Simulation summary

According to hybrid DFT (HSE06), HgZn3S2Se2 [Pmm2] has a calculated VBM–CBM gap of 1.64 eV. In experiments on GaAs (cubic, F-43m), the band gap is 1.42 eV (direct). According to DFT (r2SCAN), 4H-GaAs [P63mc] has a calculated smallest valence-to-conduction band separation at the same k-point of 0.97 eV. According to DFT (r2SCAN), orthorhombic intermetallic MgHfTi [Cmcm, no. 63] has a hafnium 5d density of states at the Fermi energy per eV per hafnium atom of 0.66 and a titanium 3d density of states at the Fermi energy per eV per titanium atom of 0.99. According to DFT (r2SCAN), orthorhombic K3NpO4(OH)2 [Pccn, no. 56] has a zz component of the Np electric-field-gradient tensor in its principal axis system of -65.3 ×10²¹ V/m², an asymmetry parameter of the electric field gradient at Np of 0.16, a zz component of the H electric-field-gradient tensor in its principal axis system of 3.98 ×10²¹ V/m², an asymmetry parameter of the electric field gradient at H of 0.00, an absolute value of the nuclear quadrupole coupling constant of hydrogen of 0.275 MHz and a highest pure quadrupole resonance frequency of hydrogen of 0.206 MHz. At the r²SCAN+rVV10 level, Na2TlInCl6 [R3] shows a mh* (ab plane) of 4.9 m₀ and a hole eff. mass (c direction) of 3.5 m₀. At the SevenNet-0+D3(BJ) (machine-learned potential) level, Bi3InSb2Te9 [Cm] shows a Hill shear modulus of 12.05 GPa, an aggregate Young's modulus Y (VRH) of 32.93 GPa and a ν_VRH of 0.366. At the DFT (r2SCAN) level, the (10-12) trigonal sodium rhodium sulfide NaRhS2 surface [P-3m1, no. 164] shows a surface IP of 4.50 eV. At the DFT (r2SCAN) level, the 99Ru Mössbauer spectrum of trigonal RaRuTeO6 [P312, no. 149] shows a Ru Mössbauer shift δ (w.r.t. Ru metal) of -0.25 mm/s, a Mössbauer quadrupole coupling of ruthenium of -1.43 mm/s, a zz component of the Ru electric-field-gradient tensor in its principal axis system of -18.4 ×10²¹ V/m² and an asymmetry parameter of the electric field gradient at Ru of 0.00. According to DFT (r2SCAN), Mn2Pt3Cu [Pmmm] (remark: metallic, and in good metals electrons carry most of the heat) has a ratio of bulk modulus to shear modulus of 2.26, a longitudinal wave velocity of 4.54 km/s, a transverse sound velocity of 2.40 km/s, a vm of 2.68 km/s, a ΘD of 329 K and a minimum lattice thermal conductivity κ_min of 0.88 W/m-K. At the r²SCAN+rVV10 level, orthorhombic C7H4N2O2 [P2_12_12_1, no. 19] shows an enthalpy of formation of 0.09 eV atom⁻¹. According to r²SCAN + SOC, RbAlSi3O8 [P-1] has a hole-band spin splitting of 0.00 meV, a valence-band spin-splitting coefficient α of 0.00 eV Å, an energy separation of the spin-split conduction bands of 0.00 meV and a coefficient α of the linear-in-k spin splitting in the conduction band of 0.00 eV Å. According to DFT (r2SCAN), monoclinic ZnTi(BO3)2 [P2_1/c, no. 14] (for T = 300 K) has a median free path ℓ of the phonons that carry heat of 11 nm, a median speed of heat-carrying phonons of 3.6 km/s and a median lifetime of heat-carrying phonons of 2.9 ps. According to r²SCAN+SOC, the (110) surface of LaYAgAl [P4mm] (5.0 Å film) has a DOS near EF (about ±0.2 eV) of 1.142 states/eV per atom. At the r²SCAN + SOC level, tetragonal lithium tantalum iridium antimonide LiTa3Ir4Sb4 [I-42m, no. 121] shows a r2SCAN band gap with spin-orbit coupling of 0.85 eV. According to r²SCAN+rVV10 with HSE06 band edges, a film of triclinic CaGe2O5(100) on SiO2(001) (P4_32_12) has a barrier height for holes going from the film to the substrate of 1.10 eV and a barrier height for electrons going from the substrate to the film of -1.82 eV. At the r²SCAN+rVV10 level, tetragonal Cs4U(SCN)8 [P4/n, no. 85] shows an average phonon frequency of the Cs atoms of 48 1/cm, an average phonon frequency of the U atoms of 109 1/cm, an average phonon frequency of the C atoms of 756 1/cm, an average phonon frequency of the N atoms of 552 1/cm and an average phonon frequency of the S atoms of 213 1/cm.